1. cobalt phosphide CoP2 (P2_1/c): r2SCAN+D4 unit cell volume (12 atoms) 153.6 Å³
2. barium vanadium oxide Ba2VO4 (I4/mmm): DFT (r2SCAN) unit-cell volume (14 atoms) 212.3 Å³, volume per atom 15.16 Å³
3. molybdenum vanadium platinum sulfide MoVPt2S8 (P2): r2SCAN+rVV10 cell volume V (12 atoms) 225.2 Å³
4. InB3NP3 (Pm): DFT-PBEsol volume of the unit cell 105.2 Å³, number of formula units Z 1